| Compound | Space group | System | Method | Result |
|---|---|---|---|---|
| Si2SBr2 | Cmcm | - | r2SCAN+rVV10 | calculated Kane energy E_P of the lowest direct interband transition 0.68 eV |
| MgIn2SnP4 | I-4 | - | r2SCAN+rVV10 | calculated Kane energy E_P of the lowest direct interband transition 6.07 eV; calculated absorption onset offset E_onset − E_g 0.08 eV |
| CsSnF3 | Pm-3m | - | DFT-r2SCAN | calculated Kane energy E_P of the lowest direct interband transition 6.72 eV |
| FeO | C2/m | gap: HSE06, wavelength: 589, thickness: 500 | r2SCAN+U | calculated Kane energy E_P of the lowest direct interband transition 0.00 eV |
| K3Nb3O6(BO3)2 | P31m | - | DFT-r2SCAN | calculated Kane energy E_P of the lowest direct interband transition 0.08 eV |
| Pt3V2Se8 | Pbam | - | DFT-r2SCAN | calculated Kane energy E_P of the lowest direct interband transition 0.00 eV |
| RbNbS3 | P63mc | - | r2SCAN+rVV10 | calculated Kane energy E_P of the lowest direct interband transition 0.00 eV |
| LiSbSe2 | Cm | - | r2SCAN+rVV10 | calculated Kane energy E_P of the lowest direct interband transition 3.39 eV; calculated absorption onset offset E_onset − E_g 0.01 eV |